According to r2SCAN+D3(BJ), As1 Ge1 Se1 [C2/m] (remark: doubtful) has an electron effective mass of 0.15 m₀.
At the r2SCAN+U level, Ba4 Mn3 O12 Ti1 [R3̄m] shows an electron effective mass of 27.00 m₀.
At the r2SCAN+D3(BJ) level, Ga1 In1 S1 Se1 [Cm] shows an electron effective mass of 0.27 m₀.
At the SOGGA11 level, Hf3 S4 Se2 [P3m1] shows an electron effective mass of 0.57 m₀.
At the GFN1-xTB (tight binding) level, 2H-WS₂ (applied [112̄0]–[11̄00] shear of +3.6%) (remark: doubtful) shows an electron effective mass of 0.99 m₀.
According to r2SCAN meta-GGA, In1 O4 P1 [I4₁/amd] has an electron effective mass of 0.37 m₀.
At the r2SCAN+rVV10 level, PdUCl6 [C2/m] shows an electron effective mass of 2.60 m₀.
According to r2SCAN meta-GGA, LaVO4 [I41/a] has an electron effective mass of 3.50 m₀.
At the DFT-LDA level, Al1 In2 Se2 Te1 [Cm] (-3% equibiaxial strain in (001)) shows an electron effective mass of 0.15 m₀.
At the r2SCAN+rVV10 level, Cs4Sn3Br10 [I4/mmm] shows an electron effective mass of 0.26 m₀.
According to r2SCAN meta-GGA, Ge7 P12 Sr1 [R3̄] has an electron effective mass of 0.79 m₀.
At the HSEsol level, Ca4 Ge1 Se5 [I4] (remark: doubtful) shows an electron effective mass of 0.39 m₀.
At the r2SCAN meta-GGA level, Rb2Ge2Se5 [P21/c] shows an electron effective mass of 0.46 m₀.
At the r2SCAN+rVV10 level, Cs2 Sb2 Zr1 [Ibam] shows an electron effective mass of 2.80 m₀.
According to HSE06 hybrid DFT, ZnInSnN3 [Cc] has an electron effective mass of 0.10 m₀.
At the r2SCAN+U level, Al1 Fe1 Mg30 O32 [P4/mmm] shows an electron effective mass of 0.38 m₀.
At the r2SCAN meta-GGA level, Br4 Li1 Ru1 [I4̄] shows an electron effective mass of 3.21 m₀.
At the rVV10 level, tetradymite-type Bi₂Se₂Te (+2.4% uniaxial deformation along [0001]) shows an electron effective mass of 0.11 m₀.
At the r2SCAN+rVV10 level, C₈H₁₆ [P2₁/c] shows an electron effective mass of 1.40 m₀.
According to r2SCAN meta-GGA, Li1 S8 Tl3 Zr3 [R3̄m] has an electron effective mass of 0.87 m₀.
According to r2SCAN+U, double perovskite NaLaFeWO₆ has an electron effective mass of 13.00 m₀.
According to r2SCAN+D4, Ca8 N2 P2 Se1 Te1 [Amm2] has an electron effective mass of 0.37 m₀.
According to r2SCAN+rVV10, Na2SbBr5 [C2] has an electron effective mass of 0.34 m₀.
At the r2SCAN meta-GGA level, Ag1 Br1 Cl3 Rb1 Tl2 [Pm] shows an electron effective mass of 0.40 m₀.